Simulation summary

crystal & symmetry & system & expt. & theory & remark & result \\
\hline
TiBr₂ & P3̄m1 & 300 K & - & r2SCAN+U+rVV10 & - & median mean free path (MFP) of heat-conducting phonons 26 nm; median speed of heat-carrying phonons 1.8 km/s; median lifetime of heat-carrying phonons 12 ps \\
SrZr₀.₅Ru₀.₅O₃ & Pnma & disordered solid solution & - & DFT (r2SCAN) & - & average sphere-integrated spin moment magnitude per Ru atom 1.13 Bohr magnetons; average sphere-integrated spin moment magnitude per O atom 0.08 Bohr magnetons \\
KLaFe₂O₆ & P4/mmm & - & - & PBEsol+DMFT & - & largest persistent d-electron local moment in the paramagnet 3.712 Bohr magnetons; maximum instantaneous local moment of a d shell 3.881 Bohr magnetons \\
Pd₂NiSn₄ & R3̄m & - & - & SevenNet-l3i5 (machine-learned potential) & - & C44 28.79 GPa; Poisson's ratio (Voigt–Reuss–Hill average) 0.392; polycrystalline longitudinal sound velocity 3.595 km/s; transverse elastic wave velocity in the polycrystal 1.514 km/s; θD from the mean sound velocity 185.4 K \\
PtAu₂Cu₄ & Cmmm & - & - & MACE-MPA-0 (machine-learned potential) & - & lowest optical-branch frequency at the BZ center (negative for an imaginary mode) 15.00 cm⁻¹ \\
MnNi₄ & Cmmm & - & Ni0.8Mn0.2 (alloy): ordered moment = 0.98 μB (for Mn, 96 K, in 20 kOe field, neutron diffuse scattering), saturation moment per atom = 0.43 μB (96 K, at elevated temperature, not extrapolated to 0 K, magnetization) & revTPSS & - & largest local moment 3.19 Bohr magnetons; saturation magnetic polarisation Js 1.26 T; absolute spin polarisation at the Fermi level 13 %; FM stabilisation energy against the most favourable competing order 19 meV per magnetic atom \\
a-Fe₂₃Mo₇₇ & - & - & - & DFT (r2SCAN) & a learned potential made the glass; some cells are partly ordered & mass density 9.58 g/cc \\
Na₅FeF₈ & Cmmm & - & - & r2SCAN+U & - & dNN(Fe–F) 1.93 angstrom; dNN(Na–F) 2.18 angstrom \\